DFT results

compound & symmetry & experiment & functional & result \\
\hline
MoSi2-type Al2Fe & - & Al2Fe (phase not stated): linear thermal expansion coefficient 11.2 10⁻⁶/K (293 K) & PET-OMAD-S (machine-learned potential) & mean linear thermal expansion coefficient at 300 K 11.11 10⁻⁶/K; mean Grüneisen parameter at 300 K 1.722; heat capacity at constant pressure at 300 K 65.07 J/(mol K); entropy at 298.15 K 62.82 J/(mol K) \\
CuNiCo & Imm2 & - & PBEsol+DMFT & electronic heat capacity coefficient γ 78.84 mJ/(mol K²) \\